{"formula": "o-silicon diphosphide", "sg": "Pbam", "case": "positive charge carriers (holes)", "xc": "HSE06 + spin-orbit coupling", "Seebeck coefficient at 900 K (doping 1e+18 per cm³) [μV/K]": 692, "Seebeck coefficient at 900 K (doping 1e+19 per cm³) [μV/K]": 494, "Seebeck coefficient at 900 K (doping 1e+20 per cm³) [μV/K]": 298, "Seebeck coefficient at 900 K (doping 1e+21 per cm³) [μV/K]": 121}
{"formula": "trigonal TlPt2S3", "sg": "P-3m1", "case": "conduction-band electrons", "xc": "HSE06 + spin-orbit coupling", "Seebeck coefficient at 900 K (doping 1e+18 per cm³) [μV/K]": -719, "Seebeck coefficient at 900 K (doping 1e+19 per cm³) [μV/K]": -522, "Seebeck coefficient at 900 K (doping 1e+20 per cm³) [μV/K]": -325, "Seebeck coefficient at 900 K (doping 1e+21 per cm³) [μV/K]": -134}
{"formula": "monoclinic SnGe2O6", "sg": "C2/c", "case": "conduction-band electrons", "xc": "HSE06 + spin-orbit coupling", "Seebeck coefficient at 900 K (doping 1e+18 per cm³) [μV/K]": -502, "Seebeck coefficient at 900 K (doping 1e+19 per cm³) [μV/K]": -306, "Seebeck coefficient at 900 K (doping 1e+20 per cm³) [μV/K]": -131}
{"formula": "rhombohedral CdAl4As4Se", "sg": "R3m", "case": "positive charge carriers (holes)", "xc": "r2SCAN + spin-orbit coupling", "Seebeck coefficient at 900 K (doping 1e+18 per cm³) [μV/K]": 664, "Seebeck coefficient at 900 K (doping 1e+19 per cm³) [μV/K]": 468, "Seebeck coefficient at 900 K (doping 1e+20 per cm³) [μV/K]": 281, "Seebeck coefficient at 900 K (doping 1e+21 per cm³) [μV/K]": 136}
{"formula": "cubic Ge3Sb4O12", "sg": "I-43d", "case": "conduction-band electrons", "xc": "HSE06 + spin-orbit coupling", "Seebeck coefficient at 900 K (doping 1e+18 per cm³) [μV/K]": -773, "Seebeck coefficient at 900 K (doping 1e+19 per cm³) [μV/K]": -574, "Seebeck coefficient at 900 K (doping 1e+20 per cm³) [μV/K]": -376, "Seebeck coefficient at 900 K (doping 1e+21 per cm³) [μV/K]": -176}
{"formula": "chalcopyrite cadmium germanium arsenide", "sg": "I-42d", "case": "conduction-band electrons", "xc": "r2SCAN + spin-orbit coupling", "remark": "The undoped crystal's own electrons and holes change the coefficient by 10 μV/K or more up to 10¹⁸ per cm³ at 600 K and up to 10¹⁸ at 900 K, and the second set's often at heavier doping and lower temperature too. Those values hang on the gap, and on giving electrons and holes the same relaxation time. r2SCAN usually makes a gap too narrow. HSE06 gives these bands a gap of 0.52 eV", "Seebeck coefficient at 900 K (doping 1e+18 per cm³) [μV/K]": -102, "Seebeck coefficient at 900 K (doping 1e+19 per cm³) [μV/K]": -102}
{"formula": "monoclinic AsS2", "sg": "C2", "case": "positive charge carriers (holes)", "xc": "HSE06 + spin-orbit coupling", "Seebeck coefficient at 900 K (doping 1e+18 per cm³) [μV/K]": 705, "Seebeck coefficient at 900 K (doping 1e+19 per cm³) [μV/K]": 507, "Seebeck coefficient at 900 K (doping 1e+20 per cm³) [μV/K]": 312, "Seebeck coefficient at 900 K (doping 1e+21 per cm³) [μV/K]": 134}
{"formula": "AgInGeS4", "sg": "I-4", "case": "holes", "xc": "HSE06 + spin-orbit coupling", "Seebeck coefficient at 900 K (doping 1e+18 per cm³) [μV/K]": 827, "Seebeck coefficient at 900 K (doping 1e+19 per cm³) [μV/K]": 629, "Seebeck coefficient at 900 K (doping 1e+20 per cm³) [μV/K]": 430, "Seebeck coefficient at 900 K (doping 1e+21 per cm³) [μV/K]": 232}
{"formula": "tetragonal CuIn5Se4S4", "sg": "P-42m", "case": "positive charge carriers (holes)", "xc": "r2SCAN + spin-orbit coupling", "remark": "The undoped crystal's own electrons and holes change the coefficient by 10 μV/K or more up to 10¹⁹ per cm³ at 600 K and up to 10²⁰ at 900 K, and the second set's often at heavier doping and lower temperature too. Those values, of which some even have their sign reversed, hang on the gap, and on giving electrons and holes the same relaxation time. r2SCAN usually makes a gap too narrow. HSE06 gives these bands a gap of 1.34 eV; The holes are so heavy that they may hop rather than move in bands, which the calculation assumes", "Seebeck coefficient at 900 K (doping 1e+18 per cm³) [μV/K]": -299, "Seebeck coefficient at 900 K (doping 1e+20 per cm³) [μV/K]": 396, "Seebeck coefficient at 900 K (doping 1e+21 per cm³) [μV/K]": 242}